First-principles data

Task: estimate the r²SCAN result for ordered Sn<sub>0.5</sub>Si<sub>0.5</sub>O<sub>2</sub> (space group I4<sub>1</sub>/a, no. 88).
Answer: static dielectric constant 17.0

Task: estimate the PBEsol+U result for Mn<sub>2</sub>Sc<sub>2</sub>O<sub>7</sub> (space group Fd-3m, no. 227).
Answer: static dielectric constant 26.6

Q: What does r²SCAN+U give for La<sub>2</sub>MgNiO<sub>6</sub> (space group R-3, no. 148)?
A: The static dielectric constant is 23.2.

Q: What does r²SCAN give for Ba<sub>2</sub>Nb<sub>2</sub>O<sub>7</sub> (space group P-1, no. 2)?
A: The static dielectric constant is 10.9.

Task: estimate the PBEsol+U result for double perovskite Ba<sub>2</sub>NiWO<sub>6</sub>.
Answer: static dielectric constant 20.9
Experiment gives Ba(Ni0.5W0.5)O3 (alloy, Fm-3m) a static permittivity of 18.1 (ceramic, at 8.22 GHz).

Q: What does r²SCAN give for BaGaSbO<sub>5</sub> (space group C2/c, no. 15)?
A: The static dielectric constant is 11.3.

Task: estimate the r²SCAN result for Ca<sub>2</sub>ZnO<sub>2</sub>Br<sub>2</sub> (space group C2/m, no. 12).
Answer: static dielectric constant 13.7

Task: estimate the BLYP result for YAlO3 (space group Pnma).
Answer: static dielectric constant 19.4
Experiment gives it a static permittivity of 16 (298 K).